DFT results

Compound, Space group, Method, Result
YTl2BiSeS3, Pm, SevenNet-0 (machine-learned potential), volume of the unit cell 224.8 Å³; number of atoms in the cell 8
AlYSi, Cmcm, DFT (PBE), volume of the unit cell 236.2 Å³; number of formula units Z 4
Sr5Ge2N6, C2/m, DFT (r2SCAN), volume of the unit cell 459.2 Å³; number of atoms in the cell 26; volume per atom 17.66 Å³
HfSc4N4, I4/m, DFT (r2SCAN), volume of the unit cell (18 atoms) 230.6 Å³
Sn3GeAsS2Cl, Pm, DFT (LDA), volume of the unit cell 184.6 Å³; number of atoms in the cell 8
SiAs, I4mm, HISS, volume of the unit cell (Z = 2) 72.11 Å³
sphene (calcium titanosilicate), C2/c, BEEF-vdW, volume of the unit cell (Z = 4) 380.8 Å³
manganese tungsten oxide (MnWO4), I41md, DFT (PBEsol), volume of the unit cell 264.7 Å³; number of atoms in the cell 24
γ-copper monoiodide, -, DFT (PBEsol), volume of the unit cell (8 atoms) 209.6 Å³; volume per atom 26.20 Å³
Ga2B3N4As, Imm2, DFT (LDA), volume of the unit cell (Z = 2) 184.7 Å³
Mn4Sb2O9, P-3c1, DFT (r2SCAN), volume of the unit cell (Z = 2) 351.6 Å³; volume per atom 11.72 Å³
In2PtLi, Fm-3m, DFT (r2SCAN), volume of the unit cell (Z = 4) 280.0 Å³